Simulation summary

Formula  Space group  Case  Theory  Remark  Result
Co2B  No. 140  dilute O substituting for B (O_B)  r2SCAN meta-GGA  -  heat of solution ΔH_sol at the solubility limit 5.13 eV; relaxation volume ΔV_rel 3.5 Å³ per solute atom; magnetic moment of the solute atom 0.2 μ_B
Pd2TeSe6  No. 162  -  r²SCAN+rVV10  metallic, and in good metals electrons carry most of the heat  Pugh ratio (K/G) 2.50; longitudinal wave speed c_L 3.74 km s⁻¹; v_t 1.91 km s⁻¹; Debye velocity 2.14 km s⁻¹; Debye temperature 230 K; minimum lattice thermal conductivity 0.55 W/m·K
Ba3CrTi2O9  No. 12  -  r²SCAN+U shifted to the HSE06 gap  -  computed absorption threshold measured from the band-gap energy 0.46 eV; photon energy at which the direct absorption coefficient reaches 10 μm⁻¹ 3.26 eV; optical absorption coefficient for vertical transitions at a wavelength of 589 nm 0.11 per μm; theoretical maximum power conversion efficiency of a 0.5 μm thick solar cell from direct absorption 14.6 %
EuHg5  No. 65  -  r2SCAN meta-GGA  -  main component V_zz of the EFG tensor at Eu -2.72 ×10²¹ V/m²; electric field gradient asymmetry η at the europium nucleus 0.57; magnitude of C_Q(Eu) 59.4 MHz; highest Eu NQR frequency 16.9 MHz
SrLaCrO4  No. 107  -  r²SCAN+U  -  incompressibility 156 GPa
PtS2/MoSSe bilayer  -  -  r²SCAN+rVV10 with HSE06 band edges  -  conduction band offset of PtS2 with respect to MoSSe -0.557 eV
La3Ni2In7  No. 65  -  r2SCAN meta-GGA  -  second-order elastic constant C11 130 GPa; second-order elastic constant C12 53.2 GPa; second-order elastic constant C13 25.9 GPa; second-order elastic constant C22 108 GPa; second-order elastic constant C23 53.3 GPa; second-order elastic constant C33 115 GPa
Na2Nb4O7(SeO3)4  No. 2  -  r2SCAN meta-GGA  -  main component V_zz of the EFG tensor at Na 0.94 ×10²¹ V/m²; electric field gradient asymmetry η at the sodium nucleus 0.90; magnitude of C_Q(Na) 2.37 MHz; highest Na NQR frequency 1.34 MHz
Zr6MoTe2  No. 189  -  r2SCAN meta-GGA  -  bare intraband plasma frequency ħω_p 2.78 eV; minimum unscreened ħω_p over polarizations 1.94 eV; lowest plasmon excitation energy 17.91 eV; Q_LSP (−ε′/ε″) at 633 nm 0.01; solar absorptance of an opaque sample 41 %; luminous transmittance of a 10 nm thick film 22 %
CsPmCdSe3  Cmcm  -  r²SCAN+rVV10  -  mean atoms-in-molecules (AIM) basin volume for Cs 38.3 Å³; mean atoms-in-molecules (AIM) basin volume for Pm 19.2 Å³; mean atoms-in-molecules (AIM) basin volume for Cd 20.3 Å³; mean atoms-in-molecules (AIM) basin volume for Se 38.2 Å³
(210) Zn2Ge3O8 surface  No. 212  O termination above a half layer of Zn and Ge2O3, from the bulk band edges  r2SCAN meta-GGA  -  E_vac − E_CBM 4.37 eV
HfMoN2  P-6m2  -  HSE06 hybrid DFT  -  volume 10.8 A^3/atom
Y4GeS3  No. 166  -  r2SCAN meta-GGA  -  G 52.7 GPa; modulus of elasticity 131 GPa; Poisson's ratio 0.24; density 4.86 g/cc; bulk modulus 84.5 GPa; universal anisotropy index A^U 0.79
Zr7N  R-3  spin-orbit: if heavy  r²SCAN with the coupling to phonons  -  electronic heat capacity coefficient calculated with r2SCAN, after any correction for spin-orbit interaction 39.57 mJ/(mol K²)
YNiAl  No. 189  -  r2SCAN meta-GGA  -  G 37.7 GPa; modulus of elasticity 100 GPa; Poisson's ratio 0.33; density 5.35 g/cc; bulk modulus 98.4 GPa; universal anisotropy index A^U 1.2
Pt9Cu2Ag  No. 123  -  r2SCAN meta-GGA  -  ε_2 at 0.5 eV excluding the intraband (Drude) term 107; ε_2 at 0.75 eV excluding the intraband (Drude) term 100; ε_2 at 1 eV excluding the intraband (Drude) term 57; ε_2 at 1.25 eV excluding the intraband (Drude) term 34; ε_2 at 1.5 eV excluding the intraband (Drude) term 26; ε_2 at 2 eV excluding the intraband (Drude) term 21